First-principles data

PET-OMat-S (machine-learned potential) gives Ac2SeSBr2 (space group P-4m2) a cell volume V (6 atoms) of 201.1 Å³.

DFT-r2SCAN predicts that TaW2 (space group P63/mmc, #194) has a cell volume V (Z = 4) of 207.5 Å³.